Computed values

| formula | space group | system | functional | result |
|---|---|---|---|---|
| VNiB | P-62m | double counting: fixed, bands: pbesol, kelvin: 600 | PBEsol+DMFT at 600 K with a fixed double counting | minimum of the magnetic-ion character at the VBM and at the CBM (DMFT, 0 if gapless or if the gap is set by a wide band) 0.00 %; electronic heat capacity coefficient by DMFT 3.6 mJ/(mol K²) |
| La3(TeO6)(BO3) | P63, No. 173 | - | r²SCAN | C_V at 50 K 48 J/(mol K); C_V at 100 K 119 J/(mol K); C_V at 200 K 210 J/(mol K); C_V at 298 K 259 J/(mol K); C_V at 600 K 316 J/(mol K); C_V at 1000 K 336 J/(mol K) |
| KAg2PS4 | I-42m, No. 121 | - | r²SCAN | C_V at 50 K 73.6 J/(mol K); C_V at 100 K 120.8 J/(mol K); C_V at 200 K 162.4 J/(mol K); C_V at 298 K 179.2 J/(mol K); C_V at 600 K 193.6 J/(mol K); C_V at 1000 K 197.6 J/(mol K) |
| LuTi2Mn3 | P4/mmm, No. 123 | - | PBEsol+DMFT | Sommerfeld constant 47.022 mJ/(mol K²) |
| B2 FeRh | Pm-3m | - | r²SCAN | constant-pressure heat capacity at 300 K 48.4 J/(mol K); gravimetric heat capacity (T = 300 K) 0.305 J/g·K; electronic part of the specific heat 1.0 J/(mol K) |
| Mn5Pd6Al | Immm, No. 71 | - | r²SCAN | convex hull distance ΔE_hull 25 meV atom⁻¹; crystal binding energy relative to isolated atoms 4.28 eV/atom; total density of states (TDOS) at E_F 0.38 per eV per atom; unrenormalised electronic heat capacity coefficient 10.8 mJ/(mol K²); mass density 8.86 g/cm³ |
| ordered GaP0.6As0.4 | Imm2, No. 44 | - | GGA-PBEsol | minimum optical phonon frequency ω_min at the Γ point (imaginary modes negative) 64.71 cm⁻¹; mean linear thermal expansivity at 300 K 5.028 ppm/K; heat-capacity-weighted average of the mode Grüneisen parameters at 300 K 0.671; C_p(300 K) 44.96 J/(mol K); S(298.15 K) 58.52 J/(mol K) |
| SrMgBiF | P4/nmm, No. 129 | - | r2SCAN+rVV10 | C_V at 50 K 34.4 J/(mol K); C_V at 100 K 65.6 J/(mol K); C_V at 200 K 88.0 J/(mol K); C_V at 298 K 94.0 J/(mol K); C_V at 600 K 98.4 J/(mol K); C_V at 1000 K 99.2 J/(mol K) |
| NiZrGeAs | P4/nmm | at 2 GPa | PBEsol+DMFT | Sommerfeld constant 8.644 mJ/(mol K²) |
| Sr2CuPtO6 | P21/c | - | r²SCAN | convex hull distance ΔE_hull 59 meV atom⁻¹; crystal binding energy relative to isolated atoms 4.65 eV/atom; total density of states (TDOS) at E_F 0.45 per eV per atom; unrenormalised electronic heat capacity coefficient 10.6 mJ/(mol K²); mass density 7.25 g/cm³; formation energy E_f calculated with spin–orbit coupling (SOC) -1.649 eV/atom |
| Ba7Sr8 | P42/mnm, No. 136 | - | r²SCAN | convex hull distance ΔE_hull 42 meV atom⁻¹; crystal binding energy relative to isolated atoms 1.88 eV/atom; total density of states (TDOS) at E_F 0.97 per eV per atom; unrenormalised electronic heat capacity coefficient 34.2 mJ/(mol K²); mass density 2.97 g/cm³ |
| ordered MnI2.5Br0.5 | Pm, No. 6 | - | r2SCAN+U+rVV10 | convex hull distance ΔE_hull 145 meV atom⁻¹; total density of states (TDOS) at E_F 0.14 per eV per atom; unrenormalised electronic heat capacity coefficient 1.32 mJ/(mol K²); mass density 4.96 g/cm³; formation energy E_f calculated with spin–orbit coupling (SOC) -0.565 eV/atom |
| Y2Pt3CuAl4 | P-4m2 | - | r²SCAN | convex hull distance ΔE_hull 29 meV atom⁻¹; crystal binding energy relative to isolated atoms 5.39 eV/atom; total density of states (TDOS) at E_F 0.62 per eV per atom; unrenormalised electronic heat capacity coefficient 14.7 mJ/(mol K²); mass density 8.58 g/cm³; formation energy E_f calculated with spin–orbit coupling (SOC) -1.028 eV/atom |
| Zr8C5N3 | R-3m, No. 166 | - | r²SCAN | vibrational entropy S_vib at T = 50 K 8 J/(mol K); vibrational entropy S_vib at T = 100 K 54 J/(mol K); vibrational entropy S_vib at T = 200 K 174 J/(mol K); vibrational entropy S_vib at T = 298 K 283 J/(mol K); vibrational entropy S_vib at T = 600 K 525 J/(mol K); vibrational entropy S_vib at T = 1000 K 720 J/(mol K) |
| Pd3Cu2Ag | P4/mmm, No. 123 | - | r²SCAN | convex hull distance ΔE_hull 14 meV atom⁻¹; crystal binding energy relative to isolated atoms 3.92 eV/atom; total density of states (TDOS) at E_F 0.47 per eV per atom; unrenormalised electronic heat capacity coefficient 6.72 mJ/(mol K²); mass density 10.82 g/cm³ |
| NbS | P4/nmm, No. 129 | - | PBEsol+DMFT | Sommerfeld constant 3.464 mJ/(mol K²) |